First-principles data

Q: What does r2SCAN+rVV10 give for Ag$_{2}$Cd$_{3}$Cl$_{8}$ (C2/m, #12)?
A: The formation energy relative to the convex hull is 16 meV per atom, the cohesive energy per atom is 2.78 eV/atom and the ρ$_{calc}$ is 4.42 g/cm³.